DFT results

Task: estimate the DFT (r2SCAN) result for MgMnRu2 [#123].
Answer: energy above hull 102 meV/atom, cohesive energy 4.40 eV/atom, states at Fermi level 0.50 per eV per atom, unenhanced Sommerfeld coefficient 4.68 mJ/(mol K²) and density 8.28 g/cm³

Task: estimate the r2SCAN+rVV10 result for La3ScSb2 [#71].
Answer: energy above hull 53 meV/atom, cohesive energy 4.76 eV/atom, states at Fermi level 0.87 per eV per atom, unenhanced Sommerfeld coefficient 12.24 mJ/(mol K²), density 6.33 g/cm³ and formation energy with spin-orbit coupling -1.016 eV/atom

Q: What does DFT (r2SCAN) give for MoRh2Pt4 [C2/m]?
A: The energy above hull is 25 meV/atom, the cohesive energy is 5.82 eV/atom, the states at Fermi level is 0.83 per eV per atom, the unenhanced Sommerfeld coefficient is 13.72 mJ/(mol K²), the density is 17.35 g/cm³ and the formation energy with spin-orbit coupling is -0.209 eV/atom.

Q: What does r2SCAN+rVV10 give for Ca2PtGa [R3m]?
A: The energy above hull is 100 meV/atom, the cohesive energy is 4.12 eV/atom, the states at Fermi level is 0.59 per eV per atom, the unenhanced Sommerfeld coefficient is 5.60 mJ/(mol K²), the density is 5.02 g/cm³ and the formation energy with spin-orbit coupling is -0.708 eV/atom.

Task: estimate the DFT (r2SCAN) result for CeB2C [#166].
Answer: energy above hull 0.0 meV/atom, cohesive energy 6.59 eV/atom, states at Fermi level 0.54 per eV per atom, unenhanced Sommerfeld coefficient 5.04 mJ/(mol K²) and density 6.06 g/cm³

Q: What does DFT (r2SCAN) give for TiVC2 [#166]?
A: The energy above hull is 25 meV/atom, the cohesive energy is 6.91 eV/atom, the states at Fermi level is 0.40 per eV per atom, the unenhanced Sommerfeld coefficient is 3.72 mJ/(mol K²) and the density is 5.39 g/cm³.

Task: estimate the r2SCAN+rVV10 result for Ba6PdN2 [#12].
Answer: energy above hull 103 meV/atom, cohesive energy 3.50 eV/atom, states at Fermi level 0.39 per eV per atom, unenhanced Sommerfeld coefficient 8.37 mJ/(mol K²) and density 4.39 g/cm³

Q: What does DFT (r2SCAN) give for Mg2Ir5SnSi2 [P4/mbm]?
A: The energy above hull is 37 meV/atom, the cohesive energy is 5.71 eV/atom, the states at Fermi level is 0.24 per eV per atom, the unenhanced Sommerfeld coefficient is 5.7 mJ/(mol K²), the density is 12.73 g/cm³ and the formation energy with spin-orbit coupling is -0.520 eV/atom.

Q: What does DFT (r2SCAN) give for GaHf4S8 [#216]?
A: The energy above hull is 85 meV/atom, the cohesive energy is 5.57 eV/atom, the states at Fermi level is 0.41 per eV per atom, the unenhanced Sommerfeld coefficient is 12.5 mJ/(mol K²), the density is 6.13 g/cm³ and the formation energy with spin-orbit coupling is -1.577 eV/atom.

Q: What does DFT (r2SCAN) give for CrIr4 [#87]?
A: The energy above hull is 58 meV/atom, the cohesive energy is 6.54 eV/atom, the states at Fermi level is 0.80 per eV per atom, the unenhanced Sommerfeld coefficient is 9.45 mJ/(mol K²), the density is 19.56 g/cm³ and the formation energy with spin-orbit coupling is -0.154 eV/atom.

Q: What does DFT (r2SCAN) give for Ti2Ir [I4/mmm]?
A: The energy above hull is 0.0 meV/atom, the cohesive energy is 6.28 eV/atom, the states at Fermi level is 0.38 per eV per atom, the unenhanced Sommerfeld coefficient is 2.73 mJ/(mol K²), the density is 10.46 g/cm³ and the formation energy with spin-orbit coupling is -0.776 eV/atom.

Task: estimate the r2SCAN+rVV10 result for Pb2SbBr [#166].
Answer: energy above hull 0.0 meV/atom, cohesive energy 3.05 eV/atom, states at Fermi level 0.002 per eV per atom, unenhanced Sommerfeld coefficient 0.020 mJ/(mol K²), density 7.74 g/cm³ and formation energy with spin-orbit coupling -0.372 eV/atom